With r2SCAN+rVV10, we obtain for ZnHfP (space group No. 129) a conventional cell volume (6 atoms) of 98.82 Å³ and a volume per atom of 16.47 Å³.

Calculations on GaInAsSb (space group No. 156) with r2SCAN yield a unit cell volume of 114.8 Å³, a number of formula units Z of 1 and a volume per atom of 28.71 Å³.

With r2SCAN+rVV10, we obtain for PrAuSb2 (space group P4/nmm) a unit cell volume of 204.0 Å³ and a number of atoms in the cell of 8.

Calculations on SnScBa2O6 (space group No. 225) with r2SCAN yield a unit-cell volume of 575.2 Å³ and a number of atoms in the cell of 40.